DFT results

Q: What does r2SCAN give for Ti3VGa2N2 (P3m1, no. 156)?
A: The total spin moment per formula unit is 0.00 μB.

Task: estimate the LDA result for Pb2TiRuO6 (P4/mmm, no. 123) (remark: doubtful).
Answer: total magnetic moment per formula unit 0.00 μ_B

Task: estimate the HSE06 result for TiAlBr5Cl (P1, no. 1) (remark: another spin order may be lower).
Answer: total magnetic moment 1.00 μB/formula unit

Task: estimate the r2SCAN+rVV10 result for LiScTeSe (P3m1, no. 156).
Answer: magnetic moment 0.00 μB per formula unit

Q: What does r2SCAN give for Nb4GaC3 (P63/mmc)?
A: The net moment per formula unit is 0.00 μB.

Q: What does PBE give for HoBi2O4I (P4/mmm, no. 123) (remark: 4f moments left out)?
A: The total spin moment per formula unit is 0.00 μB.

Q: What does r2SCAN give for Sr3Ca2O5 (P4/nmm, no. 129)?
A: The magnetic moment is 0.00 μB per formula unit.

Task: estimate the r2SCAN+rVV10 result for NbSeS (Pnma) (remark: the magnetic order is undecided).
Answer: net moment 0.84 μB/formula unit

Task: estimate the r2SCAN result for Li5Ni3Cu12 (R3m, no. 160).
Answer: M_tot 0.00 μB per formula unit

Q: What does r2SCAN give for NaScSe2 (Pmmn, no. 59)?
A: The total spin moment is 0.00 μB per formula unit.

Q: What does r2SCAN+U give for Na5Fe2O8 (Cmm2)?
A: The net moment per formula unit is 0.00 μB.

Task: estimate the r2SCAN result for Yb2Pd2In (P4/mbm).
Answer: total magnetic moment 0.00 μB per formula unit

Q: What does PBEsol give for Ba2Ni2O5 (I41/amd, no. 141)?
A: The magnetic moment is 0.00 μB/formula unit.

Q: What does r2SCAN give for Sr2SnO4 (Cmce)?
A: The magnetic moment is 0.00 μB per formula unit.

Q: What does revTPSS give for TaMn2 Laves phase (remark: in its own antiferromagnetic order)?
A: The total spin moment per formula unit is 0.00 μB.

Task: estimate the r2SCAN result for Cu3TaO4 (P-1).
Answer: magnetic moment 0.00 μB per formula unit

Task: estimate the PBEsol+SOC result for PrMn2SiGe (Cmcm) (remark: another spin order may be lower).
Answer: M_tot 5.17 μB per formula unit

Task: estimate the vdW-DF-C09 result for Cs2TlMnCl6 (Fm-3m, no. 225) (remark: other calculations of this phase find no net moment).
Answer: total magnetic moment 4.0 μB per formula unit

Q: What does r2SCAN give for Sc2HfInB4 (P-6m2, no. 187)?
A: The net moment is 0.00 μB/formula unit.

Q: What does r2SCANh give for rock-salt HfN?
A: The total magnetic moment per formula unit is 0.00 μ_B.

Q: What does mBJ give for CsOsF6 (R-3m, no. 166) (remark: other calculations of this phase find no net moment)?
A: The net magnetic moment is 3.00 μB per formula unit.

Q: What does PBEsol give for Ti5Sn4 (P63/mcm, no. 193)?
A: The net moment per formula unit is 0.00 μB.

Task: estimate the rVV10 result for 1T''-VTe2.
Answer: magnetic moment 0.04 μB/formula unit

Q: What does r2SCAN give for Sc6As5Te (C2/m, no. 12)?
A: The net magnetic moment is 0.00 μB per formula unit.